| Compound | Space group | Method | Result |
|---|---|---|---|
| Ni2CoRuSi8 | P4mm, No. 99 | PET-OMat-S (machine-learned potential) | unit cell volume 163.7 Å³; number of formula units Z 1; volume per atom 13.64 Å³ |
| ZrN | P63/mmc, No. 194 | r²SCAN | unit cell volume 98.24 Å³; number of formula units Z 4 |
| In3Pd2Na | P6/mmm, No. 191 | r2SCAN+rVV10 | cell volume V (Z = 1) 133.6 Å³ |
| Al2ScYO3N2 | Cmcm, No. 63 | r²SCAN | cell volume V 367.2 Å³; number of formula units Z 4 |
| InAl3Sb2As2 | Pmm2, No. 25 | PBE+D3 | unit-cell volume 222.3 Å³; number of formula units Z 1 |
| Al2GaSc3N6 | Cm, No. 8 | r²SCAN | cell volume V 292.6 Å³; number of formula units Z 2 |
| beta-MoB | Cmcm | DFT-LDA | unit cell volume (8 atoms) 80.36 Å³ |
| K2Ge2H4ICl | Pm, No. 6 | vdW-DF-cx | cell volume 234.1 Å³; number of formula units Z 1 |
| ordered Ta0.5Nb0.5As0.5P0.5 | Imm2, No. 44 | GGA-PBE | volume of the unit cell 134.4 Å³; number of atoms in the cell 8 |
| Fe2LiIO6 | R3, No. 146 | SevenNet-0 (machine-learned potential) | unit cell volume (hexagonal axes, 30 atoms) 352.9 Å³; volume per atom 11.76 Å³ |
| Laves phase Bi2Rb | - | GGA-PBEsol | volume of the conventional unit cell (Z = 8) 866.8 Å³; volume per atom 36.12 Å³ |
| ordered IrBiSe0.5S0.5 | P21, No. 4 | HSE | conventional cell volume 241.5 Å³; number of atoms in the cell 12 |
| alpha-VNaO3 | C2/c, No. 15 | PBE+U | unit cell volume (40 atoms) 595.2 Å³ |
| Cd2SiO4 | Fddd | optB86b-vdW | volume of the unit cell (Z = 8) 707.3 Å³; volume per atom 12.63 Å³ |
| Ba3Pb4Te5Se2 | R3m | r2SCAN+rVV10 | cell volume (hexagonal axes) 1512 Å³; number of formula units Z 3 |
| Tc3CrCu3LuO12 | R-3, No. 148 | r2SCAN+U | unit cell volume (hexagonal axes) 621.6 Å³; number of formula units Z 3 |
| IrBi8O15 | P1, No. 1 | r²SCAN | unit cell volume 385.7 Å³; number of formula units Z 1; volume per atom 16.07 Å³ |
| γ-Mg2GeO4 | - | r2SCAN+rVV10 | cell volume (56 atoms) 557.2 Å³ |
| ZrSnGe2 | P-4m2, No. 115 | RPBE | unit cell volume 125.6 Å³; number of formula units Z 1; volume per atom 31.41 Å³ |
| AlAg3Sr2 | Cm, No. 8 | N12 | unit cell volume (12 atoms) 297.3 Å³ |
| InHf3Zr2N4 | Cm | GGA-PBEsol | unit cell volume (20 atoms) 282.8 Å³; volume per atom 14.14 Å³ |
| Bi2O2S | I4/mmm, No. 139 | PET-OMat-S (machine-learned potential) | unit cell volume (Z = 2) 181.1 Å³; volume per atom 18.11 Å³ |
| ZnCu2SiSeS3 | Cm, No. 8 | HSE | unit cell volume (Z = 2) 304.5 Å³ |
| In8CoLi2 | P4/mmm, No. 123 | r²SCAN | volume of the conventional unit cell (Z = 1) 239.4 Å³ |